Calculated properties

Ti$_{4}$Nb$_{4}$Ir (I4/mmm) | r²SCAN | cell volume (18 atoms): 303.4 Å³
perovskite SrFeO$_{3}$ | GGA-PBE | cell volume: 56.65 Å³ | number of atoms in the cell: 5 | volume per atom: 11.33 Å³
Al$_{2}$SiSe (Pna2$_{1}$) | HSE06 | cell volume: 374.9 Å³ | number of atoms in the cell: 16 | volume per atom: 23.43 Å³
Na₃TbCl₆ (No. 29) | r²SCAN | cell volume (80 atoms): 2078 Å³ | volume per atom: 25.98 Å³
FePS$_{3}$ (P-1) | r2SCAN+rVV10 | cell volume (Z = 2): 192.5 Å³
Zr4CN2 (I-4m2) | PET-MAD-S 1.6 (machine-learned potential) | cell volume: 199.4 Å³ | number of atoms in the cell: 14
CuCN$_{2}$ (P2$_{1}$/c) | r2SCAN+rVV10 | cell volume: 160.2 Å³ | number of formula units Z: 4 | volume per atom: 10.01 Å³
TiNbCuAl$_{5}$ (P4/mmm) | r²SCAN | cell volume (8 atoms): 123.6 Å³ | volume per atom: 15.45 Å³
BaSr2TiMoO8 (R3m) | PET-OMAD-S (machine-learned potential) | cell volume (hexagonal axes, Z = 3): 602.3 Å³ | volume per atom: 15.44 Å³
Ag3Rh(PO4)2 (C2/m) | r²SCAN | cell volume: 332.6 Å³ | number of atoms in the cell: 28
Pt$_{5}$SnSi (P4/mmm) | r²SCAN | cell volume: 111.5 Å³ | number of atoms in the cell: 7
DyGaO$_{3}$ (Pnma) | r²SCAN | cell volume: 219.6 Å³ | number of atoms in the cell: 20
SiBCP (Pmn2$_{1}$) | r2SCAN+rVV10 | cell volume (16 atoms): 176.6 Å³
FePt2In (P4/mmm) | optB88-vdW (remark: not the ground state) | cell volume (4 atoms): 63.97 Å³
RbNaBr$_{2}$ (R-3m) | r2SCAN+rVV10 | cell volume (hexagonal axes, 12 atoms): 387.4 Å³
HfTaNb$_{2}$C$_{2}$ (P3m1) | r2SCAN+rVV10 | cell volume (6 atoms): 87.07 Å³
YPtSi$_{3}$ (I4mm) | r²SCAN | cell volume: 172.8 Å³ | number of atoms in the cell: 10 | volume per atom: 17.28 Å³
Ag$_{2}$GaBS$_{4}$ (I-4) | PET-OMat-S (machine-learned potential) | cell volume: 306.4 Å³ | number of formula units Z: 2
Cs$_{2}$Rb$_{2}$HgBi$_{2}$ (R-3m) | r2SCAN+D3(BJ)-ATM | cell volume (hexagonal axes, 21 atoms): 1132 Å³ | volume per atom: 53.92 Å³
Ba$_{2}$SiTe$_{4}$ (Ama2) | GGA-PBEsol | cell volume (28 atoms): 1041 Å³
Sr2CaRuSe6 (I4/m) | SevenNet-0 (machine-learned potential) | cell volume: 528.6 Å³ | number of formula units Z: 2
CrTi$_{2}$Te$_{4}$ (C2/m) | CHGNet 0.3.0 (machine-learned potential) | cell volume (Z = 2): 334.7 Å³
Np$_{2}$P (P-3m1) | GGA-PBE | cell volume: 54.42 Å³ | number of atoms in the cell: 3
Hf2ZnGa (P4/mmm) | r²SCAN | cell volume (4 atoms): 71.35 Å³